Calculated properties

r2SCAN+rVV10 run on Zr2SiAs3 (space group P-4m2) finished: volume of the conventional unit cell = 110.3 Å³, number of atoms in the cell = 6
r2SCAN+rVV10 run on HfV2S4Se2 (space group #164) finished: volume of the conventional unit cell (Z = 1) = 182.8 Å³
r2SCAN+rVV10 run on Ge3SiTe5 (space group #147) finished: volume of the conventional unit cell (Z = 6) = 1549 Å³, volume per atom = 28.68 Å³
r²SCAN run on Sc3GaO (space group #194) finished: volume of the conventional unit cell = 165.7 Å³, number of formula units Z = 2
r²SCAN run on MgZnPdO4 (space group Imma) finished: volume of the conventional unit cell = 302.4 Å³, number of formula units Z = 4
optPBE-vdW run on Ni2Ge (space group P63/mmc) finished: volume of the conventional unit cell (6 atoms) = 72.51 Å³
r²SCAN run on TaNbInC (space group #187) finished: volume of the conventional unit cell = 125.5 Å³, number of formula units Z = 2, volume per atom = 15.68 Å³
PET-OMat-S (machine-learned potential) run on AgCuAu2Sn2 (space group Immm) finished: volume of the conventional unit cell (Z = 2) = 237.9 Å³
HSE06 run on NaCr3O8 (space group #12) finished: volume of the conventional unit cell (24 atoms) = 323.8 Å³
PBE run on GaBP2 (space group #156) finished: volume of the conventional unit cell (Z = 1) = 64.16 Å³
PBEsol run on Hf2TaC2N (space group #164) finished: volume of the conventional unit cell = 68.96 Å³, number of atoms in the cell = 6
r2SCAN+rVV10 run on K3ErSc2Te6 (space group #12) finished: volume of the conventional unit cell (Z = 2) = 785.5 Å³
r²SCAN run on Zn15Hf16RuO48 (space group #1) finished: volume of the conventional unit cell = 936.8 Å³, number of atoms in the cell = 80, volume per atom = 11.71 Å³
MACE-MPA-0 (machine-learned potential) run on MnNi4 (space group #87) finished: volume of the conventional unit cell (Z = 2) = 113.4 Å³, volume per atom = 11.34 Å³
MS1 run on ZrPtSn (space group F-43m) finished: volume of the conventional unit cell = 255.9 Å³, number of atoms in the cell = 12, volume per atom = 21.32 Å³
PBE run on TiWN (space group #156) finished: volume of the conventional unit cell (Z = 1) = 36.93 Å³, volume per atom = 12.31 Å³
r²SCAN run on LaCoCuSi2 (space group #129) finished: volume of the conventional unit cell = 164.1 Å³, number of formula units Z = 2
HSE06 run on TiAu5 (space group #189) finished: volume of the conventional unit cell (6 atoms) = 102.6 Å³, volume per atom = 17.10 Å³
r²SCAN run on Si2B2O7 (space group Pmn21) finished: volume of the conventional unit cell (Z = 2) = 247.5 Å³
r²SCAN run on ordered Si0.125Ge0.875 (space group #25) finished: volume of the conventional unit cell = 179.5 Å³, number of atoms in the cell = 8
PBEsol run on Ba10CaLa (space group #139) finished: volume of the conventional unit cell = 1288 Å³, number of formula units Z = 2
PBEsol run on InAlSe2 (space group #31) finished: volume of the conventional unit cell = 190.1 Å³, number of formula units Z = 2, volume per atom = 23.76 Å³
CHGNet 0.3.0 (machine-learned potential) run on GeFe2O4 (space group #227) finished: volume of the conventional unit cell = 619.0 Å³, number of formula units Z = 8
r2SCANh run on Zn4Ti5GeO16 (space group #8) finished: volume of the conventional unit cell (Z = 2) = 558.0 Å³